## FrV(SO4)2 in P-3
r2SCAN+U results
μ0M: 0.12 T